Calculated properties

Q: What does r2SCAN with HSE06 band edges give for a Cl atom occupying a S lattice site (Cl_{S}) in alpha′-gallium(III) sulfide (space group Cc) (lattice site 4a (0.2 0.09 0.63), growth environment most favourable for its incorporation)?
A: The formation energy with Fermi level at valence band top (charge +1) is -0.89 eV, the formation energy with Fermi level at valence band top (charge -1) is 3.46 eV, the formation energy with Fermi level at valence band top (charge -2) is 6.69 eV and the formation energy with Fermi level at valence band top (charge -3) is 9.96 eV.

Q: What does r²SCAN give for Ti6IrTe2 (space group P-62m)?
A: The elastic constant (C11) is 215 GPa, the elastic constant (C12) is 112 GPa, the elastic constant (C13) is 90.8 GPa, the elastic constant (C33) is 197 GPa and the elastic constant (C44) is 70.6 GPa.

Q: What does r²SCAN give for Ga2Y2Zn15 (space group R-3m)?
A: The plasma frequency is 4.48 eV, the rms Fermi velocity is 7.68 ×10⁵ m/s, the resistivity times mean free path is 19.9 ×10⁻¹⁶ Ω m², the lowest plasma frequency is 4.22 eV, the highest plasma frequency is 4.97 eV and the resistivity times mean free path along best axis is 17.2 ×10⁻¹⁶ Ω m².

Q: What does r2SCAN+rVV10 give for Ir-193 Mossbauer data on IrLa4Te3 (space group P2/c)?
A: The isomer shift against Ir metal (Ir) is 3.46 mm/s.

Task: estimate the r2SCAN+rVV10 result for C14H20CuN4O12Zn (space group P-1).
Answer: elastic constant (C44) 6.0 GPa, elastic constant (C55) 6.8 GPa, elastic constant (C66) 5.4 GPa, elastic constant (C14) -1.9 GPa, elastic constant (C15) 1.7 GPa and elastic constant (C16) 0.8 GPa

Task: estimate the r²SCAN result for MgRhZnZr (space group F-43m).
Answer: interband ε2 (3 eV) 16 and interband ε2 (5 eV) 8.8

Task: estimate the r²SCAN result for Au2CuGe4La2Pt (space group C222).
Answer: computed band gap 0.00 eV

Q: What does r2SCAN+rVV10 give for tribarium diantimonide (Ba3Sb2) (space group I-42d)?
A: The mean Bader basin volume (Ba) is 32.8 Å³ and the mean Bader basin volume (Sb) is 58.2 Å³.

Q: What does r²SCAN give for Ta3Mo5 (space group Immm)?
A: The states at the Fermi level per eV per atom of its element (Ta 5d) is 0.29 and the states at the Fermi level per eV per atom of its element (Mo 4d) is 0.39.

Q: What does r2SCAN+rVV10 give for the (102) face of AgBHg2Se4 (space group I-42m)?
A: The surface energy is 0.34 J/m².

Q: What does r²SCAN give for O19Sr8V6 (space group Amm2) (remark: the magnetic order is undecided)?
A: The largest atomic moment is 1.27 μB, the magnetisation is 0.00 T and the lead of parallel spins over the best other order is -6 meV per magnetic atom.

Task: estimate the r2SCAN+rVV10 result for Cs2TlGaCl6 (space group Fm-3m).
Answer: formation energy -1.79 eV per atom

Task: estimate the r²SCAN result for Ca2Cu3AuGa4 (space group P-4m2).
Answer: field gradient Vzz (Ca) 0.67 ×10²¹ V/m², field gradient's asymmetry (Ca) 0.12, quadrupole coupling size (Ca) 0.665 MHz and highest NQR line (Ca) 0.142 MHz

Q: What does r²SCAN give for Sm3MnAlS7 (space group P63) (at 300 K)?
A: The lattice thermal conductivity within one 100 nm grain (a) is 1.1 W/(m K), the lattice thermal conductivity within one 100 nm grain (b) is 1.1 W/(m K) and the lattice thermal conductivity within one 100 nm grain (c) is 1.7 W/(m K).

Task: estimate the HSE06 with spin–orbit coupling result for p-type carriers in B6Ba8N12Sr (space group Pm-3m).
Answer: Seebeck coefficient at 300 K (doping 1e+18 per cm³) 614 μV/K, Seebeck coefficient at 300 K (doping 1e+19 per cm³) 417 μV/K, Seebeck coefficient at 300 K (doping 1e+20 per cm³) 234 μV/K and Seebeck coefficient at 300 K (doping 1e+21 per cm³) 102 μV/K

Task: estimate the r2SCAN+rVV10 result for LiBaBiSe3 (space group P21/m).
Answer: volume 28.4 Å³ per atom

Q: What does r²SCAN give for Sr2Cu3AgSb4 (space group P-4m2)?
A: The states at Fermi level with spin-orbit coupling is 0.32 per eV per atom.

Q: What does r2SCAN+rVV10 shifted to the HSE06 gap give for BrTe3 (space group P-1)?
A: The refractive index at long wavelengths is 3.62, the electronic permittivity is 13.1, the refractive index at 589 nm is 4.93, the birefringence at long wavelengths is 0.767, the birefringence at 589 nm is 1.667 and the onset of direct absorption at 1 per μm is 1.47 eV.

Task: estimate the r²SCAN result for Tm2S3 (space group C2/m).
Answer: bulk modulus 68 GPa

Q: What does HSE06 with spin–orbit coupling give for p-type carriers in Al7GaO12 (space group R-3)?
A: The Seebeck coefficient at 600 K (doping 1e+18 per cm³) is 803 μV/K, the Seebeck coefficient at 600 K (doping 1e+19 per cm³) is 605 μV/K, the Seebeck coefficient at 600 K (doping 1e+20 per cm³) is 406 μV/K and the Seebeck coefficient at 600 K (doping 1e+21 per cm³) is 208 μV/K.

Task: estimate the r²SCAN result for B2CaRh2 (space group Fddd) (evaluated at temperature T = 600 K).
Answer: median free path (heat carriers) 21 nm, median speed (heat carriers) 3.0 km/s and median lifetime (heat carriers) 7.3 ps

Task: estimate the strained cells' stresses (r2SCAN+rVV10) result for Sr4Se3S (space group R-3m).
Answer: longitudinal modulus, as AMSET was given it 91 GPa

Task: estimate the r2SCAN+U result for Mg2O6ScW (space group P1).
Answer: mean phonon frequency (Mg) 322 cm-1, mean phonon frequency (Sc) 288 cm-1, mean phonon frequency (W) 184 cm-1 and mean phonon frequency (O) 446 cm-1

Task: estimate the r2SCAN+U result for NiO6W2 (space group P42/mnm).
Answer: computed least direct gap 1.53 eV